compound & space group & case & functional & cleavage energy [J/m²] \\
\hline
rhombohedral Bi2Se3 & R-3m & sheet, 1 layer & DFT-LDA & 0.29 \\